{"compound": "HfCo4Al", "space_group": "F-43m", "method": "r²SCAN", "energy above hull (E_hull) [meV per atom]": 89, "atomization energy per atom [eV/atom]": 5.09, "Fermi-level density of states [per eV per atom]": 1.07, "γ_band [mJ/(mol K²)]": 15.18, "ρ [g/cc]": 9.52, "heat of formation with spin-orbit effects included [eV/atom]": -0.282}
{"compound": "HfCoNiSn", "space_group": "F-43m, cubic", "method": "r²SCAN", "energy above hull (E_hull) [meV per atom]": 131, "atomization energy per atom [eV/atom]": 5.13, "Fermi-level density of states [per eV per atom]": 0.40, "γ_band [mJ/(mol K²)]": 3.80, "ρ [g/cc]": 11.32, "heat of formation with spin-orbit effects included [eV/atom]": -0.379}
{"compound": "BiMo6Se8", "space_group": "R-3, rhombohedral", "method": "r²SCAN", "energy above hull (E_hull) [meV per atom]": 50, "atomization energy per atom [eV/atom]": 4.30, "Fermi-level density of states [per eV per atom]": 0.47, "γ_band [mJ/(mol K²)]": 16.7, "ρ [g/cc]": 7.42, "heat of formation with spin-orbit effects included [eV/atom]": -0.541}
{"compound": "MgIn2Sn3", "space_group": "Cmmm, orthorhombic", "method": "r²SCAN", "energy above hull (E_hull) [meV per atom]": 122, "atomization energy per atom [eV/atom]": 2.66, "Fermi-level density of states [per eV per atom]": 0.44, "γ_band [mJ/(mol K²)]": 6.24, "ρ [g/cc]": 6.36, "heat of formation with spin-orbit effects included [eV/atom]": 0.058}
{"compound": "La3Zn7Ga4", "space_group": "C2/m", "method": "r²SCAN", "energy above hull (E_hull) [meV per atom]": 69, "atomization energy per atom [eV/atom]": 2.87, "Fermi-level density of states [per eV per atom]": 0.27, "γ_band [mJ/(mol K²)]": 8.8, "ρ [g/cc]": 6.97}
{"compound": "La2FeSi2", "space_group": "C2/m, monoclinic", "method": "r²SCAN", "energy above hull (E_hull) [meV per atom]": 69, "atomization energy per atom [eV/atom]": 4.95, "Fermi-level density of states [per eV per atom]": 0.52, "γ_band [mJ/(mol K²)]": 6.10, "ρ [g/cc]": 5.64}
{"compound": "MoAlSi", "space_group": "P3212", "method": "r²SCAN", "energy above hull (E_hull) [meV per atom]": 17, "atomization energy per atom [eV/atom]": 5.03, "Fermi-level density of states [per eV per atom]": 0.54, "γ_band [mJ/(mol K²)]": 3.84, "ρ [g/cc]": 5.90}
{"compound": "ordered PdGe0.5Si0.5", "space_group": "Pmn2_1, orthorhombic", "method": "r²SCAN", "energy above hull (E_hull) [meV per atom]": 52, "atomization energy per atom [eV/atom]": 4.65, "Fermi-level density of states [per eV per atom]": 0.25, "γ_band [mJ/(mol K²)]": 1.18, "ρ [g/cc]": 8.43}
{"compound": "Hf2CuGa", "space_group": "Amm2", "method": "r²SCAN", "energy above hull (E_hull) [meV per atom]": 50, "atomization energy per atom [eV/atom]": 5.22, "Fermi-level density of states [per eV per atom]": 0.76, "γ_band [mJ/(mol K²)]": 7.16, "ρ [g/cc]": 11.52, "heat of formation with spin-orbit effects included [eV/atom]": -0.354}
{"compound": "ZrTi4Ni2", "space_group": "Cmmm, orthorhombic", "method": "r²SCAN", "energy above hull (E_hull) [meV per atom]": 83, "atomization energy per atom [eV/atom]": 4.99, "Fermi-level density of states [per eV per atom]": 1.11, "γ_band [mJ/(mol K²)]": 18.27, "ρ [g/cc]": 5.82}
{"compound": "WPdPt14", "space_group": "P4/mmm, tetragonal", "method": "r²SCAN", "energy above hull (E_hull) [meV per atom]": 20, "atomization energy per atom [eV/atom]": 5.83, "Fermi-level density of states [per eV per atom]": 1.25, "γ_band [mJ/(mol K²)]": 47.0, "ρ [g/cc]": 20.56, "heat of formation with spin-orbit effects included [eV/atom]": -0.097}
{"compound": "Sr4RhBi", "space_group": "C2/c, monoclinic", "method": "r²SCAN", "energy above hull (E_hull) [meV per atom]": 53, "atomization energy per atom [eV/atom]": 3.02, "Fermi-level density of states [per eV per atom]": 0.38, "γ_band [mJ/(mol K²)]": 5.40, "ρ [g/cc]": 4.93, "heat of formation with spin-orbit effects included [eV/atom]": -0.530}
{"compound": "La4GeBiSe2", "space_group": "P2/m", "method": "r2SCAN+rVV10", "energy above hull (E_hull) [meV per atom]": 46, "atomization energy per atom [eV/atom]": 5.34, "Fermi-level density of states [per eV per atom]": 0.30, "γ_band [mJ/(mol K²)]": 5.60, "ρ [g/cc]": 6.67, "heat of formation with spin-orbit effects included [eV/atom]": -1.725}
{"compound": "TaPd4Au4", "space_group": "I4/mmm, tetragonal", "method": "r²SCAN", "energy above hull (E_hull) [meV per atom]": 4, "atomization energy per atom [eV/atom]": 4.49, "Fermi-level density of states [per eV per atom]": 0.31, "γ_band [mJ/(mol K²)]": 6.66, "ρ [g/cc]": 15.87, "heat of formation with spin-orbit effects included [eV/atom]": -0.270}
{"compound": "Zr2Ge", "space_group": "Pnma, orthorhombic", "method": "r²SCAN", "energy above hull (E_hull) [meV per atom]": 89, "atomization energy per atom [eV/atom]": 5.80, "Fermi-level density of states [per eV per atom]": 0.69, "γ_band [mJ/(mol K²)]": 4.89, "ρ [g/cc]": 6.91}
{"compound": "BaMgIrGa2", "space_group": "P4/mmm, tetragonal", "method": "r²SCAN", "energy above hull (E_hull) [meV per atom]": 1, "atomization energy per atom [eV/atom]": 3.86, "Fermi-level density of states [per eV per atom]": 0.46, "γ_band [mJ/(mol K²)]": 5.35, "ρ [g/cc]": 6.92, "heat of formation with spin-orbit effects included [eV/atom]": -0.542}